Nb$_2$O$_5$–Ta$_2$O$_5$–TeO$_2$ glass (8.3 mol% Nb$_2$O$_5$, 2.8 mol% Ta$_2$O$_5$, 88.9 mol% TeO$_2$) by r2SCAN (remark: a learned potential made the glass) -> static k value 24.754